Simulation summary

Q: What does r²SCANh give for Lu$_{15}$UW$_{7}$SbO$_{48}$ (P1)?
A: The unit cell volume is 873.4 Å³, the number of atoms in the cell is 72 and the volume per atom is 12.13 Å³.

Q: What does DFT (PBEsol) give for Mg$_{3}$Au$_{2}$In$_{2}$Ge$_{2}$ (Cm)?
A: The cell volume (Z = 2) is 373.9 Å³ and the volume per atom is 20.77 Å³.

Q: What does r2SCAN meta-GGA give for Sr$_{3}$BiCuTi$_{3}$O$_{12}$ (Cc)?
A: The volume of the conventional unit cell (80 atoms) is 956.0 Å³.

Task: estimate the r2SCAN meta-GGA result for Cd$_{5}$HgS$_{6}$ (P31m).
Answer: cell volume (Z = 1) 306.1 Å³

Q: What does PET-OMat-S (machine-learned potential) give for CoNiZn2 (Fm-3m)?
A: The conventional cell volume (Z = 4) is 190.8 Å³.

Task: estimate the r²SCAN+rVV10 result for C15H13NO5S (P-1).
Answer: unit cell volume (70 atoms) 673.4 Å³

Q: What does DFT (PBEsol) give for Ge$_{5}$Si$_{7}$ (Pmm2)?
A: The unit-cell volume is 254.5 Å³ and the number of atoms in the cell is 12.

Q: What does r²SCAN+rVV10 give for indium arsenide (P4/nmm)?
A: The unit-cell volume (4 atoms) is 96.96 Å³.